Compound & Symmetry & Theory & Result \\
\hline
Ag₂Bi₄Se₇ & R-3m, #166 & r2SCAN+D4 & unit cell volume (hexagonal axes, Z = 3) 1042 Å³ \\
CrAl₂Ga₂ & Fmmm, #69 & SevenNet-0 (machine-learned potential) & unit cell volume 357.7 Å³; number of atoms in the cell 20; volume per atom 17.88 Å³ \\